First-principles data

## HgZn4S3Se2 (Imm2)
PET-MAD-S 1.6 (machine-learned potential) results
unit cell volume: 440.8 Å³
number of atoms in the cell: 20

## half-Heusler LiAuSb
r²SCAN results
conventional cell volume (Z = 4): 253.6 Å³